Computed values

1. LiBeN (P21/c), at 600 K: r2SCAN frequency below which phonons contribute 50% of κL in 100 nm grains 184 1/cm, frequency below which phonons contribute 90% of κL in 100 nm grains 608 1/cm
2. Ti₃TaMn₄ (Pmmm): r2SCAN computed SOC-corrected band gap 0.00 eV